Computed values

According to r2SCAN+rVV10 with independent particles and G0W0's gap, ordered Mg0.25Hg0.5Cd0.25Te (I-42m) has a spread in the absorption edge across light polarizations of 0.04 eV, an ε∞ (IPA) of 8.06, a theoretical maximum solar cell efficiency for a film 30 nm thick of 10.9 % and an α(589 nm) of 6.80 per μm.

At the r2SCAN with independent particles and HSE06's gap level, LiZnP (F-43m) (gap: HSE06, wavelength: 589, thickness: 500) shows a spread in the absorption edge across light polarizations of 0.00 eV, an α(589 nm) of 0.00 per μm, a theoretical maximum solar cell efficiency for a film 500 nm thick of 6.8 % and an ε∞ (IPA) of 8.41.

According to r2SCAN with independent particles and r2SCANh's gap, orthorhombic SnWO4 (gap: own, wavelength: 589, thickness: 500) has a spread in the absorption edge across light polarizations of 0.54 eV, an α(589 nm) of 0.00 per μm, a theoretical maximum solar cell efficiency for a film 500 nm thick of 13.3 % and an ε∞ (IPA) of 6.17.